DFT results

DFT-r2SCAN run on Sc2MgAu4Ga2 (space group Amm2) finished: unit cell volume = 328.1 Å³, number of formula units Z = 2, volume per atom = 18.23 Å³
DFT-r2SCAN run on HfZrSnC (space group P-6m2) finished: conventional cell volume = 141.6 Å³, number of atoms in the cell = 8, volume per atom = 17.70 Å³
r2SCAN+D3(BJ) run on 1T-TiS2 (space group P-3m1) finished: volume of the unit cell = 57.02 Å³, number of formula units Z = 1, volume per atom = 19.01 Å³
r2SCANh run on FeF3 (space group I-4) finished: unit cell volume (Z = 4) = 263.7 Å³
r2SCAN+rVV10 run on trirutile ZnSb2O6 finished: cell volume (Z = 2) = 202.1 Å³
DFT-PBEsol run on AuCuSb2 (space group P-3m1) finished: unit cell volume (4 atoms) = 83.98 Å³, volume per atom = 21.00 Å³
DFT-r2SCAN run on WC-type NbN (space group P-6m2) finished: unit-cell volume = 21.72 Å³, number of formula units Z = 1, volume per atom = 10.86 Å³
r2SCAN+SOC run on Pt2Tl3 (space group P-3m1) finished: volume of the unit cell (Z = 1) = 110.3 Å³
PET-MAD-S 1.6 (machine-learned potential) run on CuGaCd (space group Pmmm) finished: cell volume (Z = 1) = 53.66 Å³
DFT-PBE run on Gd5P3Se3 (space group Pmmm) finished: unit-cell volume (Z = 1) = 290.3 Å³
DFT-PBEsol run on CuBiV2O7 (space group C2) finished: unit cell volume (22 atoms) = 292.3 Å³
DFT-PBEsol run on TiVN2 (space group P4/mmm) finished: unit cell volume (4 atoms) = 35.52 Å³, volume per atom = 8.881 Å³
DFT-r2SCAN run on Li2Mo3Se4 (space group R-3) finished: unit cell volume (hexagonal axes, Z = 6) = 1021 Å³, volume per atom = 18.90 Å³
r2SCAN+rVV10 run on Hf6AlP2 (space group Pnnm) finished: unit cell volume = 685.8 Å³, number of atoms in the cell = 36
DFT-r2SCAN run on MnGa3 (space group Fmmm) finished: volume of the unit cell = 246.7 Å³, number of atoms in the cell = 16
SCAN run on Ag2PtF6 (space group P-3m1) finished: cell volume (9 atoms) = 113.4 Å³
DFT-r2SCAN run on V4GeB4C (space group R3m) finished: unit cell volume (hexagonal axes) = 279.6 Å³, number of atoms in the cell = 30, volume per atom = 9.320 Å³
r2SCAN+rVV10 run on PtAu2Sn4 (space group R-3m) finished: cell volume V (hexagonal axes, 21 atoms) = 476.7 Å³
DFT-PBE run on Nb2S5 (space group Cmmm) finished: cell volume = 347.8 Å³, number of formula units Z = 2
MACE-MPA-0 (machine-learned potential) run on Al2In2AsSb3 (space group C2) finished: cell volume V = 496.1 Å³, number of atoms in the cell = 16, volume per atom = 31.00 Å³
AM05 run on GaAl5N6 (space group R3) finished: unit cell volume (hexagonal axes) = 381.6 Å³, number of atoms in the cell = 36
r2SCAN+rVV10 run on NaLiCaCl4 (space group Imma) finished: volume of the unit cell (Z = 4) = 670.3 Å³
DFT-PBE run on In4SbAs3 (space group P-43m) finished: unit cell volume = 250.5 Å³, number of atoms in the cell = 8, volume per atom = 31.32 Å³
r2SCAN+rVV10 run on MnTaTe4 (space group P-3m1) finished: unit cell volume = 163.9 Å³, number of atoms in the cell = 6
DFT-r2SCAN run on ordered Zr0.5Ti0.5N (space group I41/amd) finished: cell volume = 174.0 Å³, number of atoms in the cell = 16
DFT-PBEsol run on Lu2NiIr (space group Fm-3m) finished: cell volume V = 284.0 Å³, number of formula units Z = 4
r2SCAN+SOC run on AuCuZn4 (space group C2/m) finished: unit-cell volume = 167.9 Å³, number of atoms in the cell = 12, volume per atom = 13.99 Å³
r2SCAN+rVV10 run on V2O5 (space group Cmcm) finished: conventional cell volume = 322.3 Å³, number of atoms in the cell = 28
PET-OMAD-S (machine-learned potential) run on HfSn3Se8 (space group I-42m) finished: cell volume V = 596.1 Å³, number of atoms in the cell = 24
DFT-r2SCAN run on Er2ZnSe4 (space group R-3m) finished: unit cell volume (hexagonal axes) = 3325 Å³, number of atoms in the cell = 126
PBEsol+U run on Be3CaO4 (space group I-42m) finished: volume of the unit cell (16 atoms) = 138.3 Å³
r2SCAN+rVV10 run on BiHgOBr2 (space group C2/m) finished: cell volume (Z = 4) = 481.4 Å³, volume per atom = 24.07 Å³